Computed values

formula; symmetry; theory; Pugh's ductility index (B/G); longitudinal sound velocity [km/s]; speed of sound (transverse waves) [km/s]; Debye velocity [km/s]; Θ_D [K]; κ_min [W/mK]
CuSn(PO4)2; P21/m; r2SCAN meta-GGA; 0.96; 4.54; 3.00; 3.28; 426; 1.1